When cubic K-Cd compound KCd13 in No. 226 is calculated with r2SCAN meta-GGA, the E_f is -0.09 eV atom⁻¹.

We ran r²SCAN+rVV10 on spinel Dy2CdS4 and found that its rms atomic displacement of dysprosium per Cartesian direction at 0 K is 0.036 Å, its rms atomic displacement of cadmium per Cartesian direction at 0 K is 0.043 Å and its rms atomic displacement of sulfur per Cartesian direction at 0 K is 0.052 Å.

When monoclinic barium silver silicide (BaAg3Si2) in No. 12 is calculated with r2SCAN meta-GGA, the elastic stiffness constant C44 is 30.2 GPa, the elastic stiffness constant C55 is 42.8 GPa, the elastic stiffness constant C66 is 31.0 GPa, the elastic stiffness constant C15 is -15.0 GPa, the elastic stiffness constant C25 is -0.3 GPa and the elastic stiffness constant C35 is 0.5 GPa.

When tetragonal Hf-Ni-Rh compound HfNiRh2 in No. 123 is calculated with r2SCAN meta-GGA, the 5d-projected electron count per Hf site in the occupied bands is 3.0, the occupied Hf 5d band center relative to the Fermi level is -2.92 eV, the 3d-projected electron count per Ni site in the occupied bands is 8.7, the occupied Ni 3d band center relative to the Fermi level is -1.73 eV, the 4d-projected electron count per Rh site in the occupied bands is 8.3 and the occupied Rh 4d band center relative to the Fermi level is -2.59 eV.

We ran HSE06 hybrid DFT on Pt substituting for Pd in PdAuIn2 in P4/mmm (1 in 8) and found that its energy of substitution is 0.28 eV.

We ran r2SCAN meta-GGA on Co2NiPt9 in P4/mmm and found that its DOS at EF with SOC is 1.06 per eV per atom and its spin-orbit-corrected cohesive energy E_coh is 5.12 eV atom⁻¹.

When CaPd2As2 in I4/mmm is calculated with r2SCAN meta-GGA, the Δa/a0 in percent at a ΔV/V0 of 1% is 0.40 and the percent c-axis strain at 1% volumetric strain is 0.20.

When hexagonal Sc-Ir-In compound Sc3Ir2In3(20-21) in No. 189 is calculated with r2SCAN meta-GGA, the surface energy σ is 1.31 J/m².

We ran r²SCAN+U on monoclinic copper magnesium manganese oxide (CuMgMn3O8) in No. 8 and found that its G is 55.7 GPa, its Young's modulus is 147 GPa, its Poisson coefficient is 0.32, its mass density is 4.51 g/cm3, its hydrostatic bulk modulus is 133 GPa and its universal anisotropic index is 1.4.

We ran r2SCAN meta-GGA on hexagonal Ti4GaSiN2 in No. 187 and found that its 3d-projected electron count per Ti site in the occupied bands is 2.8, its occupied Ti 3d band center relative to the Fermi level is -2.81 eV, its 4s-projected electron count per Ga site in the occupied bands is 1.2, its occupied Ga 4s band center relative to the Fermi level is -6.34 eV, its 4p-projected electron count per Ga site in the occupied bands is 2.3 and its occupied Ga 4p band center relative to the Fermi level is -3.01 eV.

We ran r²SCAN+U on monoclinic Na3Fe(CO3)(PO4) (sodium iron carbonate phosphate) in No. 11 and found that its nearest-neighbour bond length d(C–O) is 1.28 Å, its nearest-neighbour bond length d(P–O) is 1.53 Å, its nearest-neighbour bond length d(Fe–O) is 2.07 Å and its nearest-neighbour bond length d(Na–O) is 2.30 Å.

We ran r²SCAN+U on orthorhombic scandium tungsten oxide (ScWO4) in No. 65 and found that its elastic stiffness constant C11 is 480 GPa, its elastic stiffness constant C12 is 38.2 GPa, its elastic stiffness constant C13 is 157 GPa, its elastic stiffness constant C22 is 371 GPa, its elastic stiffness constant C23 is 152 GPa and its elastic stiffness constant C33 is 451 GPa.

We ran r2SCAN meta-GGA on La2RhIn6Sn2 in P4/mmm and found that its Im ε_inter at ħω = 3 eV is 11 and its Im ε_inter at ħω = 5 eV is 6.8.

When Fe2P-type barium dichloride (temp. 300 K) is calculated with r²SCAN+rVV10, the κL,a is 0.81 W/m·K, the lattice thermal conductivity along the b axis is 0.81 W/m·K and the c-axis phonon thermal conductivity kph is 0.87 W/m·K.

We ran TM on Zr6PtGe2 in P31m and found that its electronic density of states near the Fermi level (within about 0.4 eV) is 0.989 states/eV per atom.

When triclinic C6H5NO7PbS in No. 2 is calculated with r²SCAN+rVV10, the E_f is -0.60 eV atom⁻¹.

We ran r2SCAN meta-GGA on rhombohedral Sb3AsTe3(11-20) in No. 160 and found that its surface energy σ is 0.40 J/m².

When monoclinic cesium beryllium titanium telluride (CsBeTiTe3) in No. 11 is calculated with r²SCAN+rVV10, the on-site magnetic moment m_Ti is 0.91 μ_B.

When tetragonal barium rhodium copper antimonide (Ba2RhCu3Sb4) in No. 115 is calculated with r2SCAN meta-GGA, the electric field gradient Vzz at Ba is -1.48 ×10²¹ V/m², the ηQ(Ba) is 0.76, the magnitude of CQ(Ba) is 8.46 MHz, the max. NQR freq. (Ba) is 4.62 MHz, the electric field gradient Vzz at Rh is 1.48 ×10²¹ V/m² and the ηQ(Rh) is 0.00.

We ran r2SCAN meta-GGA on RbNaO in P4/nmm and found that its magnetization M is 0.00 μB/atom.

We ran r²SCAN+rVV10 on rhombohedral BiSb3Te6(11-20) in No. 160 and found that its surface energy σ is 0.53 J/m².

When monoclinic Na2PuGeSe4 in No. 10 is calculated with r²SCAN+rVV10 shifted to the HSE06 gap, the calculated onset energy in excess of the band gap Eg is 0.11 eV, the direct-transition absorption onset at α = 10 × 10⁴ cm⁻¹ is 0.90 eV, the absorption coefficient at 589 nm from direct transitions is 7.0 per μm and the ideal solar cell efficiency for a 0.5 μm thick absorber with direct absorption only is 19.2 %.

We ran HSE06 hybrid DFT on zirconium on the lanthanum site in monoclinic barium lanthanum silver sulfide (Ba2LaAg5S6) in No. 12 (remark: further charges may be stable) and found that its charge-state transition level (1+/0) referenced to the VBM is 1.75 eV and its charge-state transition level (1+/0) under the CBM is 0.51 eV.

When conduction-band electrons in monoclinic yttrium bismuth sulfide (YBiS3) in No. 11 is calculated with r²SCAN + spin-orbit coupling, the thermoelectric power (TEP) at 600 K with doping of 1e+18 per cubic centimetre is -669 uV/K, the thermoelectric power (TEP) at 600 K with doping of 1e+19 per cubic centimetre is -471 uV/K, the thermoelectric power (TEP) at 600 K with doping of 1e+20 per cubic centimetre is -275 uV/K and the thermoelectric power (TEP) at 600 K with doping of 1e+21 per cubic centimetre is -93 uV/K.